First-principles data

[DFT (LDA)] KGaC2O6 (space group R-3): volume of the conventional unit cell (hexagonal axes) = 342.2 Å³, number of atoms in the cell = 30